* dipotassium hexafluoromanganate in Fm-3m: hybrid DFT (HSE06) (remark: other calculations of this phase find no net moment) total spin moment 3.00 μB per formula unit
* CaSnF6 in Fm-3m: DFT (r2SCAN) total spin moment 0.00 μB per formula unit
* NiFe in Pm-3m: DFT (LDA) total magnetic moment per formula unit 3.42 μB
* Ti3Rh2CoAl3 in P-62m: DFT (PBEsol) total magnetic moment 0.35 μB/formula unit
* Co3Pt3Cu2 in R3m: DFT (PBEsol) (remark: another spin order may be lower) magnetic moment 6.13 μB/formula unit
* La2C6Sb in P-3m1: r2SCAN+rVV10 total spin moment 0.00 μB per formula unit
* CdMn2TiO6 in R3: N12-SX total spin moment per formula unit 8.0 μB
* Er3MgHg4 in Im-3m: DFT (LDA) (remark: 4f moments left out) net moment 0.00 μB/formula unit
* YbMgS2 in P4/mmm: DFT (r2SCAN) total magnetic moment 0.00 μB per formula unit
* Rb6K2Pd3Sb8 in C2/m: r2SCAN+rVV10 total magnetic moment 0.00 μB per formula unit
* CuMg2BS4 in Pmn21: DFT (r2SCAN) total spin moment 0.00 μB/formula unit
* pyroxene CaMnGe2O6: r2SCAN+U magnetic moment 0.00 μB/formula unit
* CoNi3Si8 in Pm-3m: DFT (r2SCAN) magnetic moment 0.00 μB/formula unit
* Y2MnRu3 in P63/mmc: DFT (r2SCAN) net moment 2.39 μB/formula unit
* Pb3MnV2O9 in Cmcm: PBE+U (remark: another spin order may be lower) net moment 5.00 μB/formula unit
* V3W5 in P4/mmm: DFT (r2SCAN) net moment 0.00 μB/formula unit
* CsBa6Ru5O18 in P-3m1: r2SCAN+rVV10 (remark: the magnetic order is undecided) magnetic moment per formula unit 0.00 μB
* EuGa2As2O7 in R32: DFT (r2SCAN) magnetic moment 7.00 μB/formula unit
* HfV2Mn3 in P4/mmm: DFT (r2SCAN) total spin moment 3.2 μB per formula unit
* GdHg8P15 in P3m1: r2SCAN+rVV10 (remark: the magnetic order is undecided) total magnetic moment 7.00 μB per formula unit
* CdI2-type iron dibromide: DFT (LDA) (remark: other calculations of this phase find no net moment) total magnetic moment per formula unit 4.00 μB
* lutetium vanadate in Cmcm: r2SCAN+U magnetic moment 0.00 μB per formula unit
* CoSbSe in Pbca: DFT (r2SCAN) magnetic moment 0.00 μB/formula unit
* GaTeI in P3m1: r2SCAN+D4 magnetic moment 0.00 μB per formula unit